{"formula": "Cs3PaS8", "sg": "I-42m", "xc": "DFT-HSE06", "calculated E_g [eV]": 2.8}
{"formula": "Pd4AuBi", "sg": "C2/m", "xc": "DFT-r2SCAN", "resistivity–mean free path product along the worst axis [×10⁻¹⁶ Ω m²]": 18.2}
{"formula": "Ba3GaO5", "sg": "I4/mcm", "xc": "DFT-r2SCAN", "ΔE_hull [meV per atom]": 56, "cohesive energy per atom [eV/atom]": 5.09, "ρ [g/cm³]": 6.01}
{"formula": "RbCd2Cl5", "sg": "Cmcm", "xc": "r2SCAN+rVV10", "ΔE_hull [meV per atom]": 31, "cohesive energy per atom [eV/atom]": 2.90, "ρ [g/cm³]": 3.84}
{"formula": "LiBiMgMoO6", "sg": "Pnma", "xc": "derived from HSE06, and from the study of self-trapping (r2SCAN, with the carrier's self-interaction removed), with any spin-orbit correction", "calculated E_g (incl. any SOC shift) − small electron polaron level depth [eV]": 2.27}
{"formula": "BeVF4", "sg": "Cmcm", "xc": "DFT-HSE06", "largest unsigned sphere-projected magnetic moment among vanadium sites [μ_B]": 2.27}
{"formula": "BeCdSi2P4", "sg": "I-4", "xc": "ensemble Monte Carlo (on r2SCAN's valleys corrected by HSE06)", "percentage fall in electron velocity from its maximum on doubling the field [%]": 8, "peak drift velocity v_p of electrons [10⁷ cm/s]": 1.021, "applied field needed to bring electrons to 90% of their highest drift velocity [kV/cm]": 51, "Monte Carlo electron mobility along the field [cm²/Vs]": 510, "average electron energy at 100 kV/cm [eV]": 0.134, "average electron transit velocity for the first 50 nm traveled in a 100 kV/cm field [10⁷ cm/s]": 1.08}
{"formula": "monoclinic ZrO2", "sg": "P21/c", "case": "strontium-on-zirconium substitution (Sr_Zr)", "xc": "PBE0", "remark": "the host may rearrange around Sr_Zr(0)", "metastable trap level E_t − E_v (+/0) [eV]": 0.54, "metastable trap level E_t − E_v (0/−) [eV]": 1.90}